formula; space group; functional; remark; result
YCl2F; P63/mmc, No. 194; r2SCAN+rVV10; -; "unit-cell volume (8 atoms) 168.9 Å³; volume per atom 21.11 Å³"
InGaNBi; Pmn21, No. 31; HSE06; -; "unit-cell volume (Z = 2) 176.8 Å³; volume per atom 22.10 Å³"
α-Sn; Fd-3m; PET-OMat-S (machine-learned potential); -; "unit-cell volume 294.6 Å³; number of atoms in the cell 8"
Ga2Al2P3N; P3m1, No. 156; r2SCAN; -; "volume of the unit cell (8 atoms) 144.2 Å³; volume per atom 18.02 Å³"
HfTiVN3; P3m1, No. 156; PBE; doubtful; "unit-cell volume 60.40 Å³; number of formula units Z 1"
Mg3Y2CuAu; Amm2, No. 38; PBEsol; -; "conventional cell volume 317.3 Å³; number of atoms in the cell 14"
Mg2ZnO3; Immm, No. 71; MACE-MPA-0 (machine-learned potential); -; "volume of the conventional unit cell 130.5 Å³; number of formula units Z 2"
AlCrSbO6; P42nm, No. 102; HSE06; -; "unit cell volume (18 atoms) 177.1 Å³; volume per atom 9.840 Å³"
SrYAgTe2Se; Cmcm, No. 63; r2SCAN+rVV10; -; cell volume V (Z = 4) 684.5 Å³
BaBeI4; P4/nbm, No. 125; r2SCAN+rVV10; -; conventional cell volume (Z = 2) 452.6 Å³
In6P2NAs3; P31m; MACE-MPA-0 (machine-learned potential); -; "unit-cell volume 309.0 Å³; number of formula units Z 1"
HfZrLi2; P4mm, No. 99; HSE06; -; "cell volume 86.77 Å³; number of atoms in the cell 4"
Ag2SnTe2S; Cmc21, No. 36; r2SCAN+rVV10; -; "unit cell volume (Z = 4) 711.4 Å³; volume per atom 29.64 Å³"
GaSb; R-3m; LDA; -; cell volume V (hexagonal axes, 12 atoms) 334.6 Å³
BiAs3SeTe5; Cm, No. 8; PBE+D3(BJ); -; cell volume (20 atoms) 559.7 Å³
BaGa2B2Se7; R32, No. 155; HSE06; -; "unit cell volume (hexagonal axes) 1182 Å³; number of formula units Z 3"